Computed values

According to MACE-MPA-0 (machine-learned potential), tetragonal Pb<sub>4</sub>SSe<sub>3</sub> [P4/mmm, No. 123] has a cell volume V of 236.2 Å³ and a number of formula units Z of 1.
At the DFT (r2SCAN) level, orthorhombic ordered Sn<sub>0.2</sub>Ge<sub>0.4</sub>Si<sub>0.4</sub> [Imm2, No. 44] shows a volume of the unit cell (20 atoms) of 477.2 Å³.
At the MACE-MPA-0 (machine-learned potential) level, hexagonal HgCaPH [P6<sub>3</sub>mc, No. 186] shows a unit cell volume of 155.7 Å³ and a number of formula units Z of 2.
At the PBE0 level, cubic Rb<sub>2</sub>GeF<sub>6</sub> shows a volume of the conventional unit cell (Z = 4) of 652.3 Å³.
At the r²SCAN+rVV10 level, CdZn4Se4Te [Imm2] shows a unit-cell volume of 492.3 Å³, a number of formula units Z of 2 and a volume per atom of 24.61 Å³.
At the DFT (r2SCAN) level, hexagonal AuTa<sub>5</sub>C<sub>4</sub> [P6<sub>3</sub>/mmc, No. 194] shows a unit cell volume of 251.8 Å³, a number of atoms in the cell of 20 and a volume per atom of 12.59 Å³.
According to BLYP, tetragonal PdRb<sub>2</sub>H<sub>4</sub> [P4<sub>2</sub>/mnm, No. 136] has a volume of the conventional unit cell of 321.9 Å³ and a number of atoms in the cell of 14.
At the PET-OMat-S (machine-learned potential) level, tetragonal Zn<sub>2</sub>AuCr [P4/mmm, No. 123] (remark: not the ground state) shows a cell volume (Z = 1) of 61.46 Å³.
At the DFT-PBEsol level, tetragonal BeNa<sub>2</sub>GeS<sub>4</sub> [I-4, No. 82] shows a unit cell volume (Z = 2) of 326.1 Å³.
According to rVV10, monoclinic WZrS<sub>4</sub> [P2/m, No. 10] has a cell volume V (Z = 1) of 122.3 Å³.
At the PET-OMAD-S (machine-learned potential) level, monoclinic Ca<sub>4</sub>BaO<sub>5</sub> [C2/m, No. 12] shows a unit cell volume of 300.8 Å³ and a number of formula units Z of 2.
According to PBE+D3(BJ), monoclinic ordered PtS<sub>0.5</sub>Se<sub>1.5</sub> [Cm, No. 8] has a unit cell volume (12 atoms) of 229.6 Å³.
At the SevenNet-0 (machine-learned potential) level, cubic InMg<sub>3</sub>O [Pm-3m, No. 221] shows a unit-cell volume (Z = 1) of 83.71 Å³.
According to r²SCAN+rVV10, ScGeTe4 [Cmc21] has a conventional cell volume (Z = 4) of 713.5 Å³ and a volume per atom of 29.73 Å³.
At the DFT-PBE level, orthorhombic ZrCuLiS<sub>3</sub> [Cmcm, No. 63] shows a unit cell volume (24 atoms) of 440.2 Å³ and a volume per atom of 18.34 Å³.
According to vdW-DF-C09, 4H-ZnS [P63mc] has a unit cell volume of 158.1 Å³ and a number of atoms in the cell of 8.